Simulation summary

[RPBE] La2Ni2Al (Immm), (001) face: RPBE E_ads(N2, molecular) = -0.27 eV